First-principles data

We ran DFT-PBEsol on CoPdSi2 in P21 and found that its unit cell volume (8 atoms) is 97.43 Å³ and its volume per atom is 12.18 Å³.
When Zn2PCl in Pna21 is calculated with r2SCAN+rVV10, the volume of the conventional unit cell is 345.0 Å³, the number of atoms in the cell is 16 and the volume per atom is 21.56 Å³.
We ran rVV10 on Ga3BN2Sb2 in Pm and found that its unit cell volume is 143.3 Å³, its number of formula units Z is 1 and its volume per atom is 17.91 Å³.
We ran r2SCAN+rVV10 on CuCaSF in P4/nmm, No. 129 and found that its cell volume V (8 atoms) is 118.2 Å³.
We ran DFT (LDA) on ScBiO$_3$ in P4mm, No. 99 and found that its unit cell volume (Z = 1) is 69.18 Å³.
We ran DFT-r2SCAN on Al$_{13}$V in C2/m, No. 12 and found that its cell volume V (Z = 2) is 448.0 Å³.
When PtPdGeSi in P4mm is calculated with DFT-PBEsol, the cell volume is 59.61 Å³ and the number of atoms in the cell is 4.
We ran DFT-r2SCAN on Hf3CuC in Cmcm and found that its unit cell volume is 327.9 Å³ and its number of formula units Z is 4.
We ran MACE-MPA-0+D3(BJ) (machine-learned potential) on HfS$_2$ in P6$_3$mc, No. 186 and found that its unit-cell volume (Z = 2) is 130.6 Å³.
When Sc7InN8 in P2/m is calculated with PET-OMat-S (machine-learned potential), the conventional cell volume is 187.4 Å³ and the number of formula units Z is 1.
We ran DFT-r2SCAN on Be$_3$W$_2$V in P6$_3$/mmc, No. 194 and found that its unit cell volume (Z = 2) is 138.8 Å³.
We ran DFT-HSE06 on CaB$_2$C$_2$ in I4/mcm, No. 140 and found that its cell volume V (20 atoms) is 211.2 Å³ and its volume per atom is 10.56 Å³.
When Mg4HgS2Se3 in R3m is calculated with DFT-r2SCAN, the unit-cell volume (hexagonal axes) is 763.0 Å³ and the number of formula units Z is 3.
When LiCsCl$_2$ in P4/nmm, No. 129 is calculated with DFT-PBE, the volume of the unit cell is 234.7 Å³ and the number of formula units Z is 2.
We ran DFT-r2SCAN on Mo$_2$S$_3$ in P2$_1$/m, No. 11 and found that its unit cell volume is 167.0 Å³ and its number of formula units Z is 2.
When Cu2PtBr6 in R-3 is calculated with r2SCAN+rVV10, the cell volume V (hexagonal axes, Z = 3) is 667.4 Å³.
When VTa$_3$O$_{10}$ in Amm2, No. 38 is calculated with WC, the unit cell volume (Z = 2) is 453.9 Å³.
When WCdN$_2$ in P6$_3$/mmc, No. 194 is calculated with DFT-HSE06, the cell volume is 89.07 Å³ and the number of atoms in the cell is 8.
We ran DFT-PBEsol on Mg$_6$S$_5$Se in P3m1, No. 156 and found that its unit cell volume (Z = 1) is 277.2 Å³.
We ran MACE-MPA-0+D3(BJ) (machine-learned potential) on ordered AlTe$_{0.25}$Se$_{0.5}$S$_{0.25}$ in P3m1, No. 156 and found that its unit cell volume (8 atoms) is 200.2 Å³ and its volume per atom is 25.02 Å³.
We ran DFT-r2SCAN on CaSnBi2 in P4/mmm and found that its unit cell volume (Z = 1) is 118.2 Å³.
When PtUGe in P6$_3$mc, No. 186 is calculated with DFT-r2SCAN, the unit cell volume (6 atoms) is 123.1 Å³ and the volume per atom is 20.52 Å³.
When La3InB in Pm-3m is calculated with DFT-PBE, the unit cell volume is 151.9 Å³ and the number of atoms in the cell is 5.
When ZnSrB$_2$O$_5$ in C222$_1$, No. 20 is calculated with DFT-PBE, the cell volume V is 450.7 Å³ and the number of formula units Z is 4.
When BAlNP in Pmc2$_1$, No. 26 is calculated with DFT-PBEsol, the cell volume is 92.13 Å³ and the number of atoms in the cell is 8.
We ran SevenNet-0 (machine-learned potential) on MoB$_4$ in Immm, No. 71 and found that its cell volume is 87.27 Å³ and its number of formula units Z is 2.
When AlIn3Se4 in Pm-3m is calculated with SOGGA, the unit cell volume is 185.0 Å³ and the number of formula units Z is 1.
When Cd$_4$AtCl$_7$ in P1, No. 1 is calculated with DFT-HSE06 (remark: doubtful: it relaxed to a cell whose proportions differ from the given one's by over 8%), the conventional cell volume (12 atoms) is 461.1 Å³.
We ran DFT-r2SCAN on LiPb3 in Pm-3m and found that its cell volume (4 atoms) is 111.6 Å³ and its volume per atom is 27.91 Å³.
We ran PET-MAD-S 1.6 (machine-learned potential) on AuNa$_3$I$_2$ in I4/mmm, No. 139 and found that its unit cell volume is 372.8 Å³, its number of atoms in the cell is 12 and its volume per atom is 31.07 Å³.
We ran DFT-PBEsol on CuAg$_5$ in P-3m1, No. 164 and found that its cell volume (Z = 1) is 95.16 Å³ and its volume per atom is 15.86 Å³.
We ran DFT-r2SCAN on Pb$_2$Sr$_2$Sb$_2$O in I4mm, No. 107 and found that its unit cell volume is 408.4 Å³ and its number of formula units Z is 2.